rock-salt LaN (space group Fm-3m, cubic) by r²SCAN -> avg. Bader charge (La) 1.81 e, avg. Bader charge (N) -1.81 e
ZrFeSb (space group F-43m, cubic), j: 0.41, double counting: fixed, bands: r2scan, kelvin: 600 by r²SCAN+DMFT at 600 K with J = 0.41 eV and a fixed double counting -> magnetic-ion share of the DMFT DOS at the gap edge where that share is smaller (0 if gapless or if a wide band sets the gap) 0.00 %
Sr2ZnTeO6 (space group C2/m, monoclinic), (1 1 0) slab, outermost layer a half-occupied layer of Zn, subsurface O, from the bulk band edges by HSE06 -> surface electron affinity χ 2.7 eV
KNaLaNbO5 (space group P4/nmm, tetragonal), Mg-for-Na substitution (MgNa) by r²SCAN with HSE06 band edges (remark: further charges may be stable) -> number of unpaired electrons per defect of charge +1 0.00, number of unpaired electrons per defect of charge 0 1
amorphous zirconium-aluminum-oxygen (18.2 at.% Zr, 18.2 at.% Al and 63.6 at.% O), vanadium-for-Zr substitution by HSE06 (remark: this method missed its lab check; a learned potential made the glass; only 3 of 6 sites gave a value; often inside a band) -> std. dev. over sites, vertical level vs. VBM, -1 → -2 0.20 eV
CaTiIr2Si (space group I-4m2, tetragonal) by r²SCAN -> cell volume per atom 18 A^3/atom
Ba3RuN3 (space group P63/m, hexagonal) by r²SCAN -> d ln μ/d ln V of the magnetic moment μ 0.11, bulk modulus of elasticity 46.5 GPa
CaGa2O4 (space group Ama2), electrons by HSE06 with spin–orbit coupling -> Seebeck coefficient S at T = 300 K and doping concentration 1e+18 cm⁻³ -370 μV K⁻¹, Seebeck coefficient S at T = 300 K and doping concentration 1e+19 cm⁻³ -183 μV K⁻¹, Seebeck coefficient S at T = 300 K and doping concentration 1e+20 cm⁻³ -54 μV K⁻¹
CuIrSiS4 (space group Imma, orthorhombic), (1 0 1) slab, outermost layer Si, subsurface Cu, from the bulk band edges by r²SCAN -> E_vac − E_VBM 5.3 eV
HfB2O5 (space group P21/c) by r²SCAN with spin–orbit coupling -> VB spin splitting 0.00 meV, linear-in-k valence-band spin-splitting parameter 0.00 eV Å, spin-splitting energy ΔE (CB) 0.00 meV, conduction-band spin-splitting constant α 0.00 eV Å
2H-MoS2, complex formed by a F-for-S substitution and a Se-for-S substitution (FS–SeS) by r²SCAN (remark: F_S–Se_S(0) has its parts in two layers) -> ε(0/+1) − Ev 0.43 eV
Fe2(PO4)Cl (space group C2/c, monoclinic) by r²SCAN+U -> μ_0M_s 0.21 T
4H-SiC, complex formed by a N-for-C substitution and an O interstitial (N_C–O_i) by HSE06 -> spin magnetic moment in the +1 charge state 0 μB, spin magnetic moment in the -1 charge state 0 μB
Ni3In2S2 shandite by r²SCAN -> electric field gradient Vzz at Ni 3.10 ×10²¹ V/m², quadrupole asymmetry parameter for nickel 0.20, modulus of the nickel nuclear quadrupole coupling e²Qq/h 12.1 MHz, maximum nickel nuclear quadrupole resonance (NQR) frequency 6.11 MHz, electric field gradient Vzz at S -2.85 ×10²¹ V/m², quadrupole asymmetry parameter for sulfur 0.00
ThOs4As12 (space group Im-3) by HSE06 with spin–orbit coupling -> Seebeck coefficient at zero doping and T = 600 K 250 μV K⁻¹, Seebeck coefficient at zero doping and T = 900 K 197 μV K⁻¹
alpha-BeI2 (space group Ibam, orthorhombic), Fe-for-Be substitution (FeBe) by r²SCAN+rVV10 with HSE06 band edges -> E_ZPL (hole capture, initial charge -1) 3.31 eV, reorganisation energy λ for hole capture by a centre of charge -1 0.54 eV, average vibrational quantum for hole capture by a center of charge -1 33 meV, Huang–Rhys factor S (lower bound, hole capture, q = -1) 16.6, classical barrier for nonradiative hole capture in charge state -1 3.53 eV, photoluminescence peak energy for radiative recombination of a valence-band hole with the defect in charge state -1 2.77 eV